First-principles data

crystal  space group  functional  result
LaScNiP2  P63mc  r²SCAN  volume of the conventional unit cell (Z = 2) 190.3 Å³
Pb4Sn2SeSTe4  Cm  r²SCAN  volume of the conventional unit cell 775.1 Å³; number of atoms in the cell 24; volume per atom 32.30 Å³
Ti3Sn2N5  C2/m  GGA-PBEsol  volume of the conventional unit cell 237.8 Å³; number of formula units Z 2
Sc2AlBiO6  R3  GGA-PBEsol  volume of the conventional unit cell (hexagonal axes, Z = 3) 344.2 Å³; volume per atom 11.47 Å³